With r2SCAN, we obtain for Mo$_7$Cr (R$\bar{3}$m) an E above hull of 63 meV/atom, an energy of cohesion of 5.30 eV per atom, a density of states at the Fermi energy of 0.41 per eV per atom, a bare Sommerfeld coefficient of 7.76 mJ/(mol K²) and a mass density of 9.82 g/cm3.
With r2SCAN, we obtain for Ag$_3$In (Pmmn) an E above hull of 0.0 meV/atom, an energy of cohesion of 2.81 eV per atom, a density of states at the Fermi energy of 0.30 per eV per atom, a bare Sommerfeld coefficient of 2.88 mJ/(mol K²) and a mass density of 9.93 g/cm3.
With r2SCAN, we obtain for ScMgSn (I4/mmm) an E above hull of 0.0 meV/atom, an energy of cohesion of 3.53 eV per atom, a density of states at the Fermi energy of 0.32 per eV per atom, a bare Sommerfeld coefficient of 2.25 mJ/(mol K²), a mass density of 4.54 g/cm3 and a ΔH$_f$ (incl. SOC) of -0.532 eV per atom.
Calculations on La2RhPtP2 (P-6m2) with r2SCAN yield an E above hull of 2 meV/atom, an energy of cohesion of 5.77 eV per atom, a density of states at the Fermi energy of 0.26 per eV per atom, a bare Sommerfeld coefficient of 3.72 mJ/(mol K²), a mass density of 8.43 g/cm3 and a ΔH$_f$ (incl. SOC) of -1.466 eV per atom.
With r2SCAN, we obtain for ScZr$_6$Zn$_2$ (C2/m) an E above hull of 65 meV/atom, an energy of cohesion of 4.67 eV per atom, a density of states at the Fermi energy of 0.88 per eV per atom, a bare Sommerfeld coefficient of 18.72 mJ/(mol K²) and a mass density of 6.23 g/cm3.
With r2SCAN, we obtain for Hf3MoFe8 (R3m) an E above hull of 57 meV/atom, an energy of cohesion of 5.31 eV per atom, a density of states at the Fermi energy of 0.55 per eV per atom, a bare Sommerfeld coefficient of 15.6 mJ/(mol K²), a mass density of 10.57 g/cm3 and a ΔH$_f$ (incl. SOC) of -0.140 eV per atom.
With r²SCAN+rVV10, we obtain for Cu$_2$MgTe$_3$ (P2$_1$/m) an E above hull of 111 meV/atom, an energy of cohesion of 3.22 eV per atom, a density of states at the Fermi energy of 0.26 per eV per atom, a bare Sommerfeld coefficient of 3.66 mJ/(mol K²), a mass density of 5.98 g/cm3 and a ΔH$_f$ (incl. SOC) of -0.278 eV per atom.
Calculations on Hf$_2$Fe$_2$Co$_5$ (Fmmm) with r2SCAN yield an E above hull of 93 meV/atom, an energy of cohesion of 5.27 eV per atom, a density of states at the Fermi energy of 0.67 per eV per atom, a bare Sommerfeld coefficient of 14.13 mJ/(mol K²), a mass density of 10.75 g/cm3 and a ΔH$_f$ (incl. SOC) of -0.199 eV per atom.
Calculations on Sr3LaB24 (Cmmm) with r2SCAN yield an E above hull of 0.0 meV/atom, an energy of cohesion of 6.20 eV per atom, a density of states at the Fermi energy of 0.05 per eV per atom, a bare Sommerfeld coefficient of 3.4 mJ/(mol K²) and a mass density of 3.77 g/cm3.
With r2SCAN, we obtain for MnFe4Ir15 (P4/mmm) an E above hull of 26 meV/atom, an energy of cohesion of 6.55 eV per atom, a density of states at the Fermi energy of 0.78 per eV per atom, a bare Sommerfeld coefficient of 37.0 mJ/(mol K²), a mass density of 19.01 g/cm3 and a ΔH$_f$ (incl. SOC) of -0.125 eV per atom.
Calculations on Mg7Al (I4/mmm) with r2SCAN yield an E above hull of 23 meV/atom, an energy of cohesion of 1.93 eV per atom, a density of states at the Fermi energy of 0.36 per eV per atom, a bare Sommerfeld coefficient of 6.80 mJ/(mol K²) and a mass density of 1.89 g/cm3.
Calculations on PuPdPH (P$\bar{6}$m2) with r2SCAN yield an E above hull of 0.0 meV/atom, an energy of cohesion of 4.17 eV per atom, a density of states at the Fermi energy of 0.75 per eV per atom, a bare Sommerfeld coefficient of 7.08 mJ/(mol K²), a mass density of 10.56 g/cm3 and a ΔH$_f$ (incl. SOC) of -0.896 eV per atom.
Calculations on ordered LaSb$_{0.5}$P$_{0.5}$ (R$\bar{3}$m) with r²SCAN+rVV10 yield an E above hull of 30 meV/atom, an energy of cohesion of 5.34 eV per atom, a density of states at the Fermi energy of 0.08 per eV per atom, a bare Sommerfeld coefficient of 0.38 mJ/(mol K²), a mass density of 5.76 g/cm3 and a ΔH$_f$ (incl. SOC) of -1.644 eV per atom.
With r²SCAN+rVV10, we obtain for Na$_2$PuCuSb$_2$ (Pmc2$_1$) an E above hull of 56 meV/atom, an energy of cohesion of 3.19 eV per atom, a density of states at the Fermi energy of 0.16 per eV per atom, a bare Sommerfeld coefficient of 2.22 mJ/(mol K²), a mass density of 6.63 g/cm3 and a ΔH$_f$ (incl. SOC) of -0.566 eV per atom.
Calculations on Ca$_2$PdAu (P4/mmm) with r2SCAN yield an E above hull of 35 meV/atom, an energy of cohesion of 3.67 eV per atom, a density of states at the Fermi energy of 0.42 per eV per atom, a bare Sommerfeld coefficient of 4.00 mJ/(mol K²), a mass density of 7.07 g/cm3 and a ΔH$_f$ (incl. SOC) of -0.748 eV per atom.
With r2SCAN, we obtain for CuAgAu$_2$ (Pmm2) an E above hull of 58 meV/atom, an energy of cohesion of 3.41 eV per atom, a density of states at the Fermi energy of 0.26 per eV per atom, a bare Sommerfeld coefficient of 2.44 mJ/(mol K²), a mass density of 14.58 g/cm3 and a ΔH$_f$ (incl. SOC) of -0.017 eV per atom.
Calculations on ScTi$_4$Ni$_5$ (P4/mmm) with r2SCAN yield an E above hull of 46 meV/atom, an energy of cohesion of 4.97 eV per atom, a density of states at the Fermi energy of 0.85 per eV per atom, a bare Sommerfeld coefficient of 20.1 mJ/(mol K²) and a mass density of 6.32 g/cm3.
Calculations on CaLaAl2 (Amm2) with r2SCAN yield an E above hull of 75 meV/atom, an energy of cohesion of 3.63 eV per atom, a density of states at the Fermi energy of 0.85 per eV per atom, a bare Sommerfeld coefficient of 8.00 mJ/(mol K²) and a mass density of 3.29 g/cm3.
With r2SCAN, we obtain for Sr$_2$TiRuO$_6$ (Fm$\bar{3}$m) an E above hull of 0.0 meV/atom, an energy of cohesion of 5.93 eV per atom, a density of states at the Fermi energy of 0.20 per eV per atom, a bare Sommerfeld coefficient of 4.6 mJ/(mol K²) and a mass density of 5.81 g/cm3.
With r2SCAN, we obtain for Hg2Cd (I4/mmm) an E above hull of 8 meV/atom, an energy of cohesion of 0.66 eV per atom, a density of states at the Fermi energy of 0.28 per eV per atom, a bare Sommerfeld coefficient of 1.95 mJ/(mol K²), a mass density of 11.92 g/cm3 and a ΔH$_f$ (incl. SOC) of -0.017 eV per atom.
Calculations on Nb$_2$PdTe$_5$ (C2/m) with r²SCAN+rVV10 yield an E above hull of 18 meV/atom, an energy of cohesion of 4.31 eV per atom, a density of states at the Fermi energy of 0.34 per eV per atom, a bare Sommerfeld coefficient of 6.40 mJ/(mol K²), a mass density of 7.53 g/cm3 and a ΔH$_f$ (incl. SOC) of -0.489 eV per atom.
With r2SCAN, we obtain for EuZnSi (P6$_3$/mmc) an E above hull of 0.0 meV/atom, an energy of cohesion of 3.35 eV per atom, a density of states at the Fermi energy of 0.65 per eV per atom, a bare Sommerfeld coefficient of 4.56 mJ/(mol K²) and a mass density of 6.17 g/cm3.
With r2SCAN, we obtain for TiFe4Zn (F-43m) an E above hull of 85 meV/atom, an energy of cohesion of 4.18 eV per atom, a density of states at the Fermi energy of 1.23 per eV per atom, a bare Sommerfeld coefficient of 17.40 mJ/(mol K²) and a mass density of 7.22 g/cm3.
Calculations on La$_6$CoAg$_2$ (P2$_1$/c) with r2SCAN yield an E above hull of 42 meV/atom, an energy of cohesion of 3.89 eV per atom, a density of states at the Fermi energy of 0.94 per eV per atom, a bare Sommerfeld coefficient of 19.98 mJ/(mol K²) and a mass density of 6.47 g/cm3.